First-principles data

Crystal  Symmetry  Method  Result
tetragonal HfZrCO  #123  LDA  DOS within ~0.2 eV of EF 0.340 states/eV per atom; Fermi velocity averaged over the Fermi surface 7.826 10⁵ m/s; shear modulus (VRH average) 142.6 GPa; isotropic Young's modulus in the Voigt–Reuss–Hill (VRH) scheme 361.5 GPa; elastic constant C11 419.2 GPa; elastic constant C12 249.8 GPa
tetragonal ZrPt6Ag  #123  vdW-DF  DOS within ~0.2 eV of EF 0.861 states/eV per atom
tetragonal La2BiSb  #123  r2SCAN  DOS within ~0.2 eV of EF 0.072 states/eV per atom
tetragonal MgHfRh4Zn2  #123  r2SCAN  DOS within ~0.2 eV of EF 0.340 states/eV per atom